Simulation summary

Within DFT (LDA), MgZn3S3Te (P3m1) is found to have an energy of formation of -0.77 eV/atom.
Within DFT-PBEsol, W2RuN (P-6m2) is found to have a resistivity times mean free path, ρλ (mean over directions) of 10.53 10⁻¹⁶ Ω m², a resistivity times mean free path, ρλ (in the basal plane) of 10.26 10⁻¹⁶ Ω m², a resistivity times mean free path, ρλ (along c) of 11.11 10⁻¹⁶ Ω m², a Poisson's ratio (Hill average) of 0.295, a longitudinal speed of sound in a polycrystal of 6.010 km/s and a transverse speed of sound in a polycrystal of 3.240 km/s.
Holes in BaCaMgBi2 (Cmc21) was studied in HSE06 with spin–orbit coupling, where its Seebeck coefficient at 600 K (doping 1e+19 per cm³) equals 151 μV/K and its Seebeck coefficient at 600 K (doping 1e+20 per cm³) equals 89 μV/K.
Within DFT-r2SCAN, LaRu2Ga2B (P4/mmm) is found to have an energy of formation of -0.68 eV/atom.
Within DFT-r2SCAN, La6In5Sn (Immm) is found to have a states at the Fermi level of 0.39 per eV per atom.
ilmenite-type manganese metastannate was studied in DFT-r2SCAN (remark: without scattering by spins), where its lattice thermal conductivity along a at 300 K by the Boltzmann equation in r2SCAN equals 8.25 W/(m K), its lattice thermal conductivity along b at 300 K by the Boltzmann equation in r2SCAN equals 8.25 W/(m K), its lattice thermal conductivity along c at 300 K by the Boltzmann equation in r2SCAN equals 6.11 W/(m K), its mean lattice thermal conductivity with one isotope of each element at 300 K by the Boltzmann equation in r2SCAN equals 7.60 W/(m K) and its lattice thermal conductivity in its best direction at 300 K by the Boltzmann equation in r2SCAN equals 8.25 W/(m K).
Cs2AgHoCl6 (Fm-3m) was studied in r²SCAN+rVV10, where its nearest neighbours (Ho–Cl) equals 2.60 Å, its nearest neighbours (Ag–Cl) equals 2.70 Å and its nearest neighbours (Cs–Cl) equals 3.75 Å.
Within r²SCAN with HSE06 band edges, an Al atom occupying a Ge lattice site in AGGS (I-4) (in the growth limit that most favours this defect) (remark: further charges may be stable) is found to have a formation energy with Fermi level at valence band top (charge +1) of 1.37 eV, a formation energy with Fermi level at valence band top (charge 0) of 0.98 eV and a formation energy with Fermi level at valence band top (charge -1) of 1.59 eV.
V3W(PO4)6 (P1) was studied in r²SCAN+U, where its net moment equals 0.09 μB/atom.
B2 TmIn was studied in DFT-r2SCAN, where its interband ε2 (0.5 eV) equals 3.9, its interband ε2 (0.75 eV) equals 13, its interband ε2 (1 eV) equals 32, its interband ε2 (1.25 eV) equals 44, its interband ε2 (1.5 eV) equals 35 and its interband ε2 (2 eV) equals 26.
ordered CuTe0.5S0.5 (R3m) was studied in DFT-r2SCAN, where its interband ε2 (0.5 eV) equals 56, its interband ε2 (0.75 eV) equals 26, its interband ε2 (1 eV) equals 12, its interband ε2 (1.25 eV) equals 6.7, its interband ε2 (1.5 eV) equals 3.8 and its interband ε2 (2 eV) equals 2.1.
Pd4Pt5Zn2 (C2/m) was studied in DFT-r2SCAN, where its interband ε2 (3 eV) equals 12 and its interband ε2 (5 eV) equals 5.0.